ordered Ga$_{0.4}$Al$_{0.6}$P$_{0.6}$Sb$_{0.4}$ (Imm2), neutral point defect V$_{Sb}$, 30-atom cell, μ$_i$ = μ$_i$(pure element) | revTPSS (remark: doubtful: it includes the strain energy of another functional's geometry) | defect formation enthalpy ΔH$_f$ 2.73 eV
scandium sesquisulfide (Sc$_2$S$_3$) (C2/c), neutral point defect V$_{Sc}$ (site 2 of 2), 30-atom cell, Sc-rich growth conditions | WC (remark: doubtful: it includes the strain energy of another functional's geometry) | defect formation enthalpy ΔH$_f$ 8.54 eV
ordered Ga$_{0.75}$Al$_{0.25}$As (P3m1), neutral point defect V$_{Ga}$ (site 1 of 6), 48-atom cell, μ$_i$ = μ$_i$(pure element) | GGA-PBEsol (remark: doubtful) | defect formation enthalpy ΔH$_f$ 3.25 eV
Lu$_2$Ir$_2$O$_7$ (Fd$\bar{3}$m), neutral point defect Lu$_{Ir}$, 44-atom cell, μ$_i$ = μ$_i$(pure element) | BLYP (remark: doubtful: it includes the strain energy of another functional's geometry) | defect formation enthalpy ΔH$_f$ -5.44 eV
Y$_3$N$_2$ (R$\bar{3}$m), neutral point defect V$_{Y}$ (3-fold site), 35-atom cell, N-rich growth conditions | HSE06 (remark: doubtful: it includes the strain energy of another functional's geometry) | defect formation enthalpy ΔH$_f$ 0.09 eV
LiSr$_2$BiSe (P4/nmm), neutral point defect V$_{Se}$, selenium-rich environment | r²SCAN | defect formation enthalpy ΔH$_f$ 5.09 eV
Sc$_6$NiGa$_2$ (P$\bar{6}$2m), neutral point defect V$_{Sc}$ (13-fold site), 27-atom cell, μ$_i$ = μ$_i$(pure element) | HSE06 (remark: doubtful: it includes the strain energy of another functional's geometry) | defect formation enthalpy ΔH$_f$ 2.45 eV
IrCo$_6$Pt (P$\bar{6}$m2), neutral point defect V$_{Co}$ (site 1 of 2), 24-atom cell, μ$_i$ = μ$_i$(pure element) | GGA-PBEsol | defect formation enthalpy ΔH$_f$ 1.96 eV